compound, symmetry, system, functional, remark, result
chalcopyrite ZnGeAs2, I-42d, holes, r2SCAN + SOC, "The undoped crystal's own electrons and holes change the coefficient by 10 μV/K or more up to 10¹⁹ per cm³ at 900 K, and the second set's often at heavier doping and lower temperature too. Those values hang on the gap, and on giving electrons and holes the same relaxation time. r2SCAN usually makes a gap too narrow. HSE06 gives these bands a gap of 0.96 eV", Seebeck coefficient at 900 K and a carrier concentration of 1e+18 cm⁻³ 164 μV K⁻¹; Seebeck coefficient at 900 K and a carrier concentration of 1e+19 cm⁻³ 410 μV K⁻¹; Seebeck coefficient at 900 K and a carrier concentration of 1e+20 cm⁻³ 238 μV K⁻¹; Seebeck coefficient at 900 K and a carrier concentration of 1e+21 cm⁻³ 103 μV K⁻¹
C₇H₉N₂NaO₆, "P1̄, triclinic", electrons, r2SCAN + SOC, "The undoped crystal's own electrons and holes change the coefficient by 10 μV/K or more up to 10¹⁹ per cm³ at 900 K, and the second set's often at heavier doping and lower temperature too. Those values hang on the gap, and on giving electrons and holes the same relaxation time. r2SCAN usually makes a gap too narrow. HSE06 gives these bands a gap of 2.17 eV; The electrons are so heavy that they may hop rather than move in bands, which the calculation assumes", Seebeck coefficient at 900 K and a carrier concentration of 1e+18 cm⁻³ -54 μV K⁻¹; Seebeck coefficient at 900 K and a carrier concentration of 1e+19 cm⁻³ -610 μV K⁻¹; Seebeck coefficient at 900 K and a carrier concentration of 1e+20 cm⁻³ -426 μV K⁻¹; Seebeck coefficient at 900 K and a carrier concentration of 1e+21 cm⁻³ -228 μV K⁻¹
CsNbF₆, "R3̄, rhombohedral", holes, HSE06 + SOC, "The holes are so heavy that they may hop rather than move in bands, which the calculation assumes", Seebeck coefficient at 900 K and a carrier concentration of 1e+18 cm⁻³ 936 μV K⁻¹; Seebeck coefficient at 900 K and a carrier concentration of 1e+19 cm⁻³ 738 μV K⁻¹; Seebeck coefficient at 900 K and a carrier concentration of 1e+20 cm⁻³ 540 μV K⁻¹; Seebeck coefficient at 900 K and a carrier concentration of 1e+21 cm⁻³ 341 μV K⁻¹
ZrSi2O6, C2/c, holes, r2SCAN + SOC, -, Seebeck coefficient at 900 K and a carrier concentration of 1e+18 cm⁻³ 833 μV K⁻¹; Seebeck coefficient at 900 K and a carrier concentration of 1e+19 cm⁻³ 635 μV K⁻¹; Seebeck coefficient at 900 K and a carrier concentration of 1e+20 cm⁻³ 436 μV K⁻¹; Seebeck coefficient at 900 K and a carrier concentration of 1e+21 cm⁻³ 238 μV K⁻¹
Mg₃HgSe₄, "P4̄3m, cubic", holes, HSE06 + SOC, -, Seebeck coefficient at 900 K and a carrier concentration of 1e+18 cm⁻³ 744 μV K⁻¹; Seebeck coefficient at 900 K and a carrier concentration of 1e+19 cm⁻³ 546 μV K⁻¹; Seebeck coefficient at 900 K and a carrier concentration of 1e+20 cm⁻³ 350 μV K⁻¹; Seebeck coefficient at 900 K and a carrier concentration of 1e+21 cm⁻³ 173 μV K⁻¹
Ba₂WS₅, "I4mm, tetragonal", holes, HSE06 + SOC, -, Seebeck coefficient at 900 K and a carrier concentration of 1e+18 cm⁻³ 655 μV K⁻¹; Seebeck coefficient at 900 K and a carrier concentration of 1e+19 cm⁻³ 467 μV K⁻¹; Seebeck coefficient at 900 K and a carrier concentration of 1e+20 cm⁻³ 277 μV K⁻¹; Seebeck coefficient at 900 K and a carrier concentration of 1e+21 cm⁻³ 130 μV K⁻¹
Na₂PtS₂, "Cmc2₁, orthorhombic", holes, HSE06 + SOC, -, Seebeck coefficient at 900 K and a carrier concentration of 1e+18 cm⁻³ 818 μV K⁻¹; Seebeck coefficient at 900 K and a carrier concentration of 1e+19 cm⁻³ 620 μV K⁻¹; Seebeck coefficient at 900 K and a carrier concentration of 1e+20 cm⁻³ 421 μV K⁻¹; Seebeck coefficient at 900 K and a carrier concentration of 1e+21 cm⁻³ 224 μV K⁻¹
Bi₃InS₆, "Cmc2₁, orthorhombic", electrons, HSE06 + SOC, -, Seebeck coefficient at 900 K and a carrier concentration of 1e+18 cm⁻³ -683 μV K⁻¹; Seebeck coefficient at 900 K and a carrier concentration of 1e+19 cm⁻³ -490 μV K⁻¹; Seebeck coefficient at 900 K and a carrier concentration of 1e+20 cm⁻³ -294 μV K⁻¹; Seebeck coefficient at 900 K and a carrier concentration of 1e+21 cm⁻³ -108 μV K⁻¹
Ti₂InC MAX phase, -, holes, HSE06 + SOC, -, Seebeck coefficient at 900 K and a carrier concentration of 1e+18 cm⁻³ 16 μV K⁻¹; Seebeck coefficient at 900 K and a carrier concentration of 1e+19 cm⁻³ 16 μV K⁻¹; Seebeck coefficient at 900 K and a carrier concentration of 1e+20 cm⁻³ 16 μV K⁻¹; Seebeck coefficient at 900 K and a carrier concentration of 1e+21 cm⁻³ 16 μV K⁻¹
ZrTiO₄, "P2/c, monoclinic", electrons, HSE06 + SOC, -, Seebeck coefficient at 900 K and a carrier concentration of 1e+18 cm⁻³ -816 μV K⁻¹; Seebeck coefficient at 900 K and a carrier concentration of 1e+19 cm⁻³ -618 μV K⁻¹; Seebeck coefficient at 900 K and a carrier concentration of 1e+20 cm⁻³ -420 μV K⁻¹; Seebeck coefficient at 900 K and a carrier concentration of 1e+21 cm⁻³ -226 μV K⁻¹
Zn₄B₆O₁₂Te, "I4̄3m, cubic", holes, r2SCAN + SOC, -, Seebeck coefficient at 900 K and a carrier concentration of 1e+18 cm⁻³ 834 μV K⁻¹; Seebeck coefficient at 900 K and a carrier concentration of 1e+19 cm⁻³ 636 μV K⁻¹; Seebeck coefficient at 900 K and a carrier concentration of 1e+20 cm⁻³ 437 μV K⁻¹; Seebeck coefficient at 900 K and a carrier concentration of 1e+21 cm⁻³ 236 μV K⁻¹
NdZnSbO, "P4/nmm, tetragonal", electrons, r2SCAN + SOC, "The undoped crystal's own electrons and holes change the coefficient by 10 μV/K or more up to 10¹⁹ per cm³ at 600 K and up to 10¹⁹ at 900 K, and the second set's often at heavier doping and lower temperature too. Those values hang on the gap, and on giving electrons and holes the same relaxation time. r2SCAN usually makes a gap too narrow. In the DFT code and without spin-orbit coupling, HSE06 gives these bands a gap of 0.83 eV", Seebeck coefficient at 900 K and a carrier concentration of 1e+18 cm⁻³ -60 μV K⁻¹; Seebeck coefficient at 900 K and a carrier concentration of 1e+19 cm⁻³ -140 μV K⁻¹; Seebeck coefficient at 900 K and a carrier concentration of 1e+20 cm⁻³ -145 μV K⁻¹; Seebeck coefficient at 900 K and a carrier concentration of 1e+21 cm⁻³ -91 μV K⁻¹
Sr₃B₂S₆, "C2/c, monoclinic", electrons, r2SCAN + SOC, -, Seebeck coefficient at 900 K and a carrier concentration of 1e+18 cm⁻³ -747 μV K⁻¹; Seebeck coefficient at 900 K and a carrier concentration of 1e+19 cm⁻³ -549 μV K⁻¹; Seebeck coefficient at 900 K and a carrier concentration of 1e+20 cm⁻³ -350 μV K⁻¹; Seebeck coefficient at 900 K and a carrier concentration of 1e+21 cm⁻³ -154 μV K⁻¹
C₁₀H₁₂N₂O₄Zn, "P2/c, monoclinic", electrons, r2SCAN + SOC, "The electrons are so heavy that they may hop rather than move in bands, which the calculation assumes", Seebeck coefficient at 900 K and a carrier concentration of 1e+18 cm⁻³ -764 μV K⁻¹; Seebeck coefficient at 900 K and a carrier concentration of 1e+19 cm⁻³ -565 μV K⁻¹; Seebeck coefficient at 900 K and a carrier concentration of 1e+20 cm⁻³ -366 μV K⁻¹; Seebeck coefficient at 900 K and a carrier concentration of 1e+21 cm⁻³ -160 μV K⁻¹
BaS₃O₉, "P2₁, monoclinic", electrons, HSE06 + SOC, "The electrons are so heavy that they may hop rather than move in bands, which the calculation assumes", Seebeck coefficient at 900 K and a carrier concentration of 1e+18 cm⁻³ -775 μV K⁻¹; Seebeck coefficient at 900 K and a carrier concentration of 1e+19 cm⁻³ -576 μV K⁻¹; Seebeck coefficient at 900 K and a carrier concentration of 1e+20 cm⁻³ -377 μV K⁻¹; Seebeck coefficient at 900 K and a carrier concentration of 1e+21 cm⁻³ -172 μV K⁻¹
Sc₃IrO₆, "R3̄, rhombohedral", electrons, HSE06 + SOC, -, Seebeck coefficient at 900 K and a carrier concentration of 1e+18 cm⁻³ -823 μV K⁻¹; Seebeck coefficient at 900 K and a carrier concentration of 1e+19 cm⁻³ -624 μV K⁻¹; Seebeck coefficient at 900 K and a carrier concentration of 1e+20 cm⁻³ -426 μV K⁻¹; Seebeck coefficient at 900 K and a carrier concentration of 1e+21 cm⁻³ -226 μV K⁻¹
GeSb₂Te₄, "Pbam, orthorhombic", electrons, r2SCAN + SOC, "The undoped crystal's own electrons and holes change the coefficient by 10 μV/K or more up to 10¹⁸ per cm³ at 300 K, up to 10¹⁹ at 600 K and up to 10²⁰ at 900 K, and the second set's often at heavier doping and lower temperature too. Those values hang on the gap, and on giving electrons and holes the same relaxation time. r2SCAN usually makes a gap too narrow. HSE06 gives these bands a gap of 0.38 eV", Seebeck coefficient at 900 K and a carrier concentration of 1e+18 cm⁻³ -26 μV K⁻¹; Seebeck coefficient at 900 K and a carrier concentration of 1e+19 cm⁻³ -47 μV K⁻¹; Seebeck coefficient at 900 K and a carrier concentration of 1e+20 cm⁻³ -160 μV K⁻¹; Seebeck coefficient at 900 K and a carrier concentration of 1e+21 cm⁻³ -94 μV K⁻¹
Mg2Ge3O8, C2/m, holes, HSE06 + SOC, -, Seebeck coefficient at 900 K and a carrier concentration of 1e+18 cm⁻³ 883 μV K⁻¹; Seebeck coefficient at 900 K and a carrier concentration of 1e+19 cm⁻³ 685 μV K⁻¹; Seebeck coefficient at 900 K and a carrier concentration of 1e+20 cm⁻³ 487 μV K⁻¹; Seebeck coefficient at 900 K and a carrier concentration of 1e+21 cm⁻³ 288 μV K⁻¹
tetradymite (Bi2Te2S), R-3m, holes, r2SCAN + SOC, "The undoped crystal's own electrons and holes change the coefficient by 10 μV/K or more up to 10¹⁸ per cm³ at 300 K, up to 10¹⁹ at 600 K and up to 10²⁰ at 900 K, and the second set's often at heavier doping and lower temperature too. Those values, of which some even have their sign reversed, hang on the gap, and on giving electrons and holes the same relaxation time. r2SCAN usually makes a gap too narrow. HSE06 gives these bands a gap of 0.18 eV", Seebeck coefficient at 900 K and a carrier concentration of 1e+20 cm⁻³ 245 μV K⁻¹; Seebeck coefficient at 900 K and a carrier concentration of 1e+21 cm⁻³ 129 μV K⁻¹
Sb₂AsS₂, "C2/m, monoclinic", holes, r2SCAN + SOC, "The undoped crystal's own electrons and holes change the coefficient by 10 μV/K or more up to 10¹⁸ per cm³ at 600 K and up to 10¹⁹ at 900 K, and the second set's often at heavier doping and lower temperature too. Those values, of which some even have their sign reversed, hang on the gap, and on giving electrons and holes the same relaxation time. r2SCAN usually makes a gap too narrow. HSE06 gives these bands a gap of 0.59 eV", Seebeck coefficient at 900 K and a carrier concentration of 1e+18 cm⁻³ -68 μV K⁻¹; Seebeck coefficient at 900 K and a carrier concentration of 1e+19 cm⁻³ 161 μV K⁻¹; Seebeck coefficient at 900 K and a carrier concentration of 1e+20 cm⁻³ 159 μV K⁻¹; Seebeck coefficient at 900 K and a carrier concentration of 1e+21 cm⁻³ 61 μV K⁻¹
Ag₂CdGeS₄, "Pmn2₁, orthorhombic", holes, HSE06 + SOC, -, Seebeck coefficient at 900 K and a carrier concentration of 1e+18 cm⁻³ 710 μV K⁻¹; Seebeck coefficient at 900 K and a carrier concentration of 1e+19 cm⁻³ 512 μV K⁻¹; Seebeck coefficient at 900 K and a carrier concentration of 1e+20 cm⁻³ 319 μV K⁻¹; Seebeck coefficient at 900 K and a carrier concentration of 1e+21 cm⁻³ 150 μV K⁻¹
Mg₃BN₃, "P4/mmm, tetragonal", electrons, HSE06 + SOC, -, Seebeck coefficient at 900 K and a carrier concentration of 1e+18 cm⁻³ -501 μV K⁻¹; Seebeck coefficient at 900 K and a carrier concentration of 1e+19 cm⁻³ -308 μV K⁻¹; Seebeck coefficient at 900 K and a carrier concentration of 1e+20 cm⁻³ -136 μV K⁻¹
K₂PdBr₄, "P4/mmm, tetragonal", holes, r2SCAN + SOC, "The undoped crystal's own electrons and holes change the coefficient by 10 μV/K or more up to 10¹⁸ per cm³ at 900 K, and the second set's often at heavier doping and lower temperature too. Those values hang on the gap, and on giving electrons and holes the same relaxation time. r2SCAN usually makes a gap too narrow. HSE06 gives these bands a gap of 2.42 eV", Seebeck coefficient at 900 K and a carrier concentration of 1e+18 cm⁻³ 513 μV K⁻¹; Seebeck coefficient at 900 K and a carrier concentration of 1e+19 cm⁻³ 608 μV K⁻¹; Seebeck coefficient at 900 K and a carrier concentration of 1e+20 cm⁻³ 414 μV K⁻¹; Seebeck coefficient at 900 K and a carrier concentration of 1e+21 cm⁻³ 215 μV K⁻¹
Ca₄SnSe₅, "C2/m, monoclinic", holes, r2SCAN + SOC, -, Seebeck coefficient at 900 K and a carrier concentration of 1e+18 cm⁻³ 730 μV K⁻¹; Seebeck coefficient at 900 K and a carrier concentration of 1e+19 cm⁻³ 532 μV K⁻¹; Seebeck coefficient at 900 K and a carrier concentration of 1e+20 cm⁻³ 334 μV K⁻¹; Seebeck coefficient at 900 K and a carrier concentration of 1e+21 cm⁻³ 138 μV K⁻¹
hexagonal GeSb4Te7, P-3m1, holes, r2SCAN + SOC, "The undoped crystal's own electrons and holes change the coefficient by 10 μV/K or more up to 10¹⁸ per cm³ at 300 K, up to 10¹⁹ at 600 K and up to 10²⁰ at 900 K, and the second set's often at heavier doping and lower temperature too. Those values hang on the gap, and on giving electrons and holes the same relaxation time. r2SCAN usually makes a gap too narrow. HSE06 gives these bands a gap of 0.10 eV", Seebeck coefficient at 900 K and a carrier concentration of 1e+20 cm⁻³ 185 μV K⁻¹; Seebeck coefficient at 900 K and a carrier concentration of 1e+21 cm⁻³ 64 μV K⁻¹
Li₄SnS₄, "Pnma, orthorhombic", holes, r2SCAN + SOC, -, Seebeck coefficient at 900 K and a carrier concentration of 1e+18 cm⁻³ 754 μV K⁻¹; Seebeck coefficient at 900 K and a carrier concentration of 1e+19 cm⁻³ 556 μV K⁻¹; Seebeck coefficient at 900 K and a carrier concentration of 1e+20 cm⁻³ 360 μV K⁻¹; Seebeck coefficient at 900 K and a carrier concentration of 1e+21 cm⁻³ 178 μV K⁻¹
CrVO4-type TlPO₄, -, electrons, r2SCAN + SOC, -, Seebeck coefficient at 900 K and a carrier concentration of 1e+18 cm⁻³ -498 μV K⁻¹; Seebeck coefficient at 900 K and a carrier concentration of 1e+19 cm⁻³ -303 μV K⁻¹; Seebeck coefficient at 900 K and a carrier concentration of 1e+20 cm⁻³ -129 μV K⁻¹
GaAl₃N₄, "Cm, monoclinic", holes, r2SCAN + SOC, -, Seebeck coefficient at 900 K and a carrier concentration of 1e+18 cm⁻³ 794 μV K⁻¹; Seebeck coefficient at 900 K and a carrier concentration of 1e+19 cm⁻³ 596 μV K⁻¹; Seebeck coefficient at 900 K and a carrier concentration of 1e+20 cm⁻³ 401 μV K⁻¹; Seebeck coefficient at 900 K and a carrier concentration of 1e+21 cm⁻³ 220 μV K⁻¹
Mg₂TaN₃, "Cmc2₁, orthorhombic", holes, r2SCAN + SOC, -, Seebeck coefficient at 900 K and a carrier concentration of 1e+18 cm⁻³ 829 μV K⁻¹; Seebeck coefficient at 900 K and a carrier concentration of 1e+19 cm⁻³ 631 μV K⁻¹; Seebeck coefficient at 900 K and a carrier concentration of 1e+20 cm⁻³ 433 μV K⁻¹; Seebeck coefficient at 900 K and a carrier concentration of 1e+21 cm⁻³ 238 μV K⁻¹
K2ScSi4O10F, I4/m, electrons, r2SCAN + SOC, -, Seebeck coefficient at 900 K and a carrier concentration of 1e+18 cm⁻³ -564 μV K⁻¹; Seebeck coefficient at 900 K and a carrier concentration of 1e+19 cm⁻³ -367 μV K⁻¹; Seebeck coefficient at 900 K and a carrier concentration of 1e+20 cm⁻³ -184 μV K⁻¹; Seebeck coefficient at 900 K and a carrier concentration of 1e+21 cm⁻³ -81 μV K⁻¹
CuPtAsS₂, "Cmc2₁, orthorhombic", holes, r2SCAN + SOC, "The undoped crystal's own electrons and holes change the coefficient by 10 μV/K or more up to 10²⁰ per cm³ at 300 K, up to 10²⁰ at 600 K and up to 10²¹ at 900 K, and the second set's often at heavier doping and lower temperature too. Those values, of which some even have their sign reversed, hang on the overlap, and on giving electrons and holes the same relaxation time. r2SCAN can close a real gap. HSE06 gives these bands a gap of 0.43 eV", Seebeck coefficient at 900 K and a carrier concentration of 1e+18 cm⁻³ -42 μV K⁻¹; Seebeck coefficient at 900 K and a carrier concentration of 1e+19 cm⁻³ -38 μV K⁻¹; Seebeck coefficient at 900 K and a carrier concentration of 1e+20 cm⁻³ -4 μV K⁻¹; Seebeck coefficient at 900 K and a carrier concentration of 1e+21 cm⁻³ 102 μV K⁻¹
Hg₂P₃Cl, "C2/c, monoclinic", electrons, r2SCAN + SOC, -, Seebeck coefficient at 900 K and a carrier concentration of 1e+18 cm⁻³ -588 μV K⁻¹; Seebeck coefficient at 900 K and a carrier concentration of 1e+19 cm⁻³ -392 μV K⁻¹; Seebeck coefficient at 900 K and a carrier concentration of 1e+20 cm⁻³ -211 μV K⁻¹; Seebeck coefficient at 900 K and a carrier concentration of 1e+21 cm⁻³ -108 μV K⁻¹